Calculated properties

Q: What does r2SCAN give for orthorhombic Cl5 Rh1 Sn1 (P2₁2₁2₁)?
A: The unit cell volume is 882.0 Å³ and the number of atoms in the cell is 28.

Task: estimate the r2SCAN result for Ca4LaBiTa2O12 (P21).
Answer: conventional cell volume 542.8 Å³ and number of atoms in the cell 40

Q: What does MACE-MPA-0 (machine-learned potential) give for cubic Co1 Cs2 F6 K1 (Fm3̄m)?
A: The unit-cell volume (Z = 4) is 827.5 Å³ and the volume per atom is 20.69 Å³.

Task: estimate the MACE-MPA-0 (machine-learned potential) result for BaAl2ZrO6 (R32).
Answer: volume of the unit cell (hexagonal axes) 337.3 Å³ and number of formula units Z 3

Q: What does r2SCAN give for tetragonal Ca1 Pt4 Sb2 (P4₂/mnm)?
A: The unit-cell volume is 274.8 Å³ and the number of formula units Z is 2.

Task: estimate the HSE06 result for orthorhombic Ge1 Si2 Sn3 (C222₁).
Answer: cell volume 662.0 Å³ and number of atoms in the cell 24

Task: estimate the r2SCAN result for monoclinic Al5 Co2 Pt1 Ru2 (C2/m).
Answer: unit cell volume (20 atoms) 282.6 Å³ and volume per atom 14.13 Å³

Q: What does PBE+U give for tetragonal Bi1 Fe1 O6 Sr2 (I4/mmm)?
A: The unit cell volume is 277.4 Å³ and the number of atoms in the cell is 20.

Q: What does r2SCAN give for tetragonal Co2 Ga4 Tc1 (P4/mmm)?
A: The volume of the conventional unit cell (7 atoms) is 95.55 Å³.

Task: estimate the HSE06 result for monoclinic B2 Bi1 Ga1 O6 (C2).
Answer: unit cell volume (20 atoms) 292.0 Å³

Task: estimate the r²SCAN+D3(BJ) result for rhombohedral Bi4 Te3 (R3̄m).
Answer: conventional cell volume (hexagonal axes) 1472 Å³ and number of atoms in the cell 42

Q: What does PBEsol give for monoclinic La1 O6 Sb1 Ti2 (Cm)?
A: The conventional cell volume is 245.3 Å³ and the number of atoms in the cell is 20.